Q: What does PET-OMat-S (machine-learned potential) give for Al2Ga3InSb6 in P3m1?
A: The ΔEf is -0.12 eV atom⁻¹.

Task: estimate the r2SCAN + SOC result for TiTaFe4 in P-3m1.
Answer: mL(Ti) with spins along the c direction -0.011 Bohr magnetons and m_orb(Ti) for M ∥ a -0.020 Bohr magnetons

Q: What does r2SCAN meta-GGA give for antimony-121 Mössbauer spectra of Ag3CaSb2 in Immm?
A: The mean IS (vs. InSb) is 0.42 mm/s.

Q: What does r2SCAN+rVV10 give for Cs3Ag2ScCl8 in P-3m1?
A: The E_hull is 82 meV/atom, the cohesive energy (E_coh) is 3.57 eV atom⁻¹ and the crystal density is 3.55 g/cc.

Q: What does HSE06 hybrid DFT give for a (100)-oriented orthorhombic perovskite VCaO3 surface (5.3 Å film)?
A: The electronic density of states near the Fermi level (within about 0.4 eV) is 0.238 states/eV per atom.

Task: estimate the r2SCAN meta-GGA result for La3NiIr in C2/m.
Answer: average interband contribution to Im(ε) in the 800–2500 nm range 36

Task: estimate the r2SCAN+rVV10 shifted to the HSE06 gap result for C7H6N2S in P21/m.
Answer: refractive index at 589 nm in a direction 44° from the a axis 1.57, nb(589 nm) 1.99 and refractive index n for 589 nm light polarised at 41° to the c axis 2.37

Q: What does r2SCAN meta-GGA give for Ni/BeTe(001)?
A: The γ_int is 1.34 J/m^2.

Task: estimate the r2SCAN meta-GGA result for ZnTaZr2 in Pmmm.
Answer: density of states at the Fermi level 0.85 per eV per atom

Q: What does r2SCAN meta-GGA give for Ti5Si in Cmmm?
A: The electric field gradient Vzz at Si is -0.62 ×10²¹ V/m² and the electric field gradient asymmetry η at the silicon nucleus is 0.32.

Task: estimate the r2SCAN+D3(BJ) result for GaLi3 in Fm-3m (at 3 GPa).
Answer: electronic density of states near the Fermi level (within about 0.2 eV) 0.347 states/eV per atom and ⟨vF⟩ 8.986 10⁵ m/s

Q: What does HSE06 hybrid DFT give for SrBi5 in C2/m?
A: The calculated band gap Eg is 0.00 eV.